[HSE06+D3(BJ)] orthorhombic ScSbTe3 in Cmc2_1, #36: computed E_g = 1.07 eV
[DFT (r2SCAN)] tetragonal Pt3FeLa2Ge4 in P-4m2, #115: d ln M/d ln V = 0.66, K = 127 GPa
[DFT (r2SCAN)] (01-12)-oriented rhombohedral ZnIr3Sc4 surface in R-3m, #166, terminated by half a plane of Ir over 2 Sc: tensile surface stress τ averaged over in-plane directions = 1.9 N/m
[DFT (r2SCAN)] tetragonal VNb2Ti in P4/mmm, #123: atomic volume = 16.9 Å³ per atom
[DFT (r2SCAN)] orthorhombic Cu3Sr2P4 in Ibam, #72: plasma frequency = 3.33 eV, r.m.s. Fermi speed = 5.86 ×10⁵ m/s, electrical resistivity times electron MFP = 26.9 ×10⁻¹⁶ Ω m², plasma frequency along the direction where it is lowest = 2.81 eV, ω_p,max = 3.74 eV, ρ × λ (best axis) = 22.9 ×10⁻¹⁶ Ω m²
[r2SCAN+rVV10] amorphous Hf54Si33Al13 oxide (remark: a learned potential made the glass): harmonic c_V at 500 K = 0.443 J/g·K, harmonic c_V at 600 K = 0.463 J/g·K
[r2SCAN shifted to the HSE06 gap] monoclinic SnGe4O9 in C2, #5: refractive index at 24° from [001] at a wavelength of 589 nm = 1.91, refractive index at 589 nm for light polarized along b = 1.94, index of refraction at 49° to the a-axis for a wavelength of 589 nm = 1.97
[DFT (LDA)] monoclinic ordered Cd0.5Hg0.25Zn0.25Te in Pm, #6: hole effective mass (harmonic mean over directions) = 0.106 m0